DFT results

According to DFT (r2SCAN), Li2HfS3 (C2/m) has an elastic constant (C46) of -3.0 GPa.